According to r²SCAN, Ba8PtAu2 (space group C2/m) has a mean Bader basin volume (Ba) of 47.5 Å³, a mean Bader basin volume (Pt) of 49.0 Å³ and a mean Bader basin volume (Au) of 54.2 Å³.

At the r²SCAN level, As4 Ca2 Ni1 Pd3 (space group P-4m2, tetragonal) shows a mean Bader basin volume (Ca) of 13.9 Å³, a mean Bader basin volume (Ni) of 14.7 Å³, a mean Bader basin volume (Pd) of 20.0 Å³ and a mean Bader basin volume (As) of 20.7 Å³.

At the r²SCAN level, La1 Ni1 Si3 (space group I4mm, tetragonal) shows a mean Bader basin volume (La) of 19.9 Å³, a mean Bader basin volume (Ni) of 14.8 Å³ and a mean Bader basin volume (Si) of 16.7 Å³.

At the r2SCAN+rVV10 level, Bi1 Cl5 Hg4 S2 (space group P2$_1$, monoclinic) shows a mean Bader basin volume (Bi) of 20.3 Å³, a mean Bader basin volume (Hg) of 26.0 Å³, a mean Bader basin volume (S) of 26.4 Å³ and a mean Bader basin volume (Cl) of 31.3 Å³.

At the r2SCAN+rVV10 level, Cr1 Se3 Sn1 (space group R-3, rhombohedral) shows a mean Bader basin volume (Cr) of 11.3 Å³, a mean Bader basin volume (Sn) of 21.6 Å³ and a mean Bader basin volume (Se) of 28.8 Å³.

At the r²SCAN level, Li8 S6 Sb1 (space group R-3, rhombohedral) shows a mean Bader basin volume (Li) of 3.6 Å³, a mean Bader basin volume (Sb) of 17.3 Å³ and a mean Bader basin volume (S) of 34.5 Å³.

According to r²SCAN, Hf2Ta4Ge3C3 (space group C2/c) has a mean Bader basin volume (Hf) of 12.5 Å³, a mean Bader basin volume (Ta) of 13.3 Å³, a mean Bader basin volume (Ge) of 20.3 Å³ and a mean Bader basin volume (C) of 12.0 Å³.

At the r²SCAN level, HfPd7 (space group I4/mmm) shows a mean Bader basin volume (Hf) of 12.0 Å³ and a mean Bader basin volume (Pd) of 15.9 Å³.

According to r²SCAN, Bi1 F1 O4 Te1 (space group C2/m, monoclinic) has a mean Bader basin volume (Bi) of 16.5 Å³, a mean Bader basin volume (Te) of 13.2 Å³, a mean Bader basin volume (O) of 17.6 Å³ and a mean Bader basin volume (F) of 16.3 Å³.

At the r²SCAN level, Ag1 Fe1 Pt6 (space group P4/mmm, tetragonal) shows a mean Bader basin volume (Fe) of 9.3 Å³, a mean Bader basin volume (Pt) of 16.4 Å³ and a mean Bader basin volume (Ag) of 13.5 Å³.

At the r2SCAN+U level, Rb2LiFeF6 (space group Fm-3m) shows a mean Bader basin volume (Rb) of 21.6 Å³, a mean Bader basin volume (Li) of 3.4 Å³, a mean Bader basin volume (Fe) of 7.2 Å³ and a mean Bader basin volume (F) of 14.0 Å³.

At the r²SCAN level, K1 O2 Yb1 (space group P6$_3$/mmc, hexagonal) shows a mean Bader basin volume (K) of 18.1 Å³, a mean Bader basin volume (Yb) of 12.5 Å³ and a mean Bader basin volume (O) of 15.4 Å³.

According to r²SCAN, In2 Ir1 Rh1 (space group Fm-3m, cubic) has a mean Bader basin volume (Rh) of 17.4 Å³, a mean Bader basin volume (Ir) of 20.6 Å³ and a mean Bader basin volume (In) of 14.2 Å³.

At the r2SCAN+rVV10 level, As8 Ca5 (space group C2/m, monoclinic) shows a mean Bader basin volume (Ca) of 14.4 Å³ and a mean Bader basin volume (As) of 31.8 Å³.

According to r²SCAN, C2 Cr3 Ga2 V1 (space group P3m1, trigonal) has a mean Bader basin volume (V) of 9.4 Å³, a mean Bader basin volume (Cr) of 9.7 Å³, a mean Bader basin volume (Ga) of 16.7 Å³ and a mean Bader basin volume (C) of 9.9 Å³.

According to r²SCAN, Au1 Nb2 Pt1 (space group I4/mmm, tetragonal) has a mean Bader basin volume (Nb) of 13.9 Å³, a mean Bader basin volume (Pt) of 19.8 Å³ and a mean Bader basin volume (Au) of 19.2 Å³.

At the r²SCAN level, Ba2 Ca2 Mg15 (space group R-3m, rhombohedral) shows a mean Bader basin volume (Ba) of 33.2 Å³, a mean Bader basin volume (Ca) of 17.8 Å³ and a mean Bader basin volume (Mg) of 29.2 Å³.

According to r2SCAN+rVV10, K1 Na1 Se3 Zr1 (space group C2/c, monoclinic) has a mean Bader basin volume (K) of 23.6 Å³, a mean Bader basin volume (Na) of 9.7 Å³, a mean Bader basin volume (Zr) of 14.9 Å³ and a mean Bader basin volume (Se) of 42.3 Å³.

At the r2SCAN+rVV10 level, La1 Pd2 Sb2 Sr1 (space group P6$_3$/mmc, hexagonal) shows a mean Bader basin volume (Sr) of 19.8 Å³, a mean Bader basin volume (La) of 22.6 Å³, a mean Bader basin volume (Pd) of 25.5 Å³ and a mean Bader basin volume (Sb) of 31.6 Å³.

According to r2SCAN+U, Ac1 Ce2 O8 U1 (space group Pmmm, orthorhombic) has a mean Bader basin volume (Ce) of 15.5 Å³, a mean Bader basin volume (Ac) of 19.8 Å³, a mean Bader basin volume (U) of 14.9 Å³ and a mean Bader basin volume (O) of 13.0 Å³.

According to r²SCAN, Ge6 Hf4 Ir7 (space group Im-3m, cubic) has a mean Bader basin volume (Hf) of 12.7 Å³, a mean Bader basin volume (Ir) of 19.1 Å³ and a mean Bader basin volume (Ge) of 14.5 Å³.

According to r2SCAN+rVV10, C$_{10}$H$_{16}$Br$_4$Se (space group C2/c, monoclinic) has a mean Bader basin volume (C) of 8.3 Å³, a mean Bader basin volume (H) of 6.3 Å³, a mean Bader basin volume (Se) of 19.1 Å³ and a mean Bader basin volume (Br) of 36.5 Å³.

According to r²SCAN, SrMg5Cu2 (space group Immm) has a mean Bader basin volume (Sr) of 22.2 Å³, a mean Bader basin volume (Mg) of 12.8 Å³ and a mean Bader basin volume (Cu) of 47.5 Å³.

According to r2SCAN+rVV10, Bi1 Cs1 I6 Rb2 (space group R3, rhombohedral) has a mean Bader basin volume (Cs) of 40.3 Å³, a mean Bader basin volume (Rb) of 30.6 Å³, a mean Bader basin volume (Bi) of 24.6 Å³ and a mean Bader basin volume (I) of 57.7 Å³.

According to r2SCAN+rVV10, C$_{20}$H$_{40}$CuN$_6$O$_6$ (space group P-1, triclinic) has a mean Bader basin volume (N) of 8.3 Å³, a mean Bader basin volume (H) of 5.9 Å³, a mean Bader basin volume (Cu) of 10.0 Å³, a mean Bader basin volume (C) of 7.6 Å³ and a mean Bader basin volume (O) of 15.8 Å³.

According to r2SCAN+U, Ag2 Cl6 H1 Mn1 (space group Pnnm, orthorhombic) has a mean Bader basin volume (Ag) of 19.1 Å³, a mean Bader basin volume (Mn) of 11.1 Å³, a mean Bader basin volume (H) of 2.7 Å³ and a mean Bader basin volume (Cl) of 27.7 Å³.

According to r²SCAN, Zn$_2$(HPO$_3$)$_2$·5H$_2$O (space group P-1, triclinic) has a mean Bader basin volume (Zn) of 9.5 Å³, a mean Bader basin volume (H) of 3.5 Å³, a mean Bader basin volume (P) of 3.8 Å³ and a mean Bader basin volume (O) of 17.4 Å³.

At the r²SCAN level, Au3 Ca2 In5 (space group Cmc2$_1$, orthorhombic) shows a mean Bader basin volume (Ca) of 14.5 Å³, a mean Bader basin volume (Au) of 28.6 Å³ and a mean Bader basin volume (In) of 23.5 Å³.

At the r2SCAN+U level, Np1 O12 Y6 (space group R-3, rhombohedral) shows a mean Bader basin volume (Y) of 12.5 Å³, a mean Bader basin volume (Np) of 14.2 Å³ and a mean Bader basin volume (O) of 14.7 Å³.

At the r²SCAN level, Cu1 Fe1 V1 (space group Cmcm, orthorhombic) shows a mean Bader basin volume (V) of 10.4 Å³, a mean Bader basin volume (Fe) of 13.6 Å³ and a mean Bader basin volume (Cu) of 13.0 Å³.

At the r²SCAN level, ε1-Cu3Ge (space group Pmmn) shows a mean Bader basin volume (Cu) of 11.5 Å³ and a mean Bader basin volume (Ge) of 14.9 Å³.

According to r²SCAN, Fe1 Rh4 Ru1 (space group Pmmm, orthorhombic) has a mean Bader basin volume (Fe) of 10.3 Å³, a mean Bader basin volume (Ru) of 13.4 Å³ and a mean Bader basin volume (Rh) of 14.3 Å³.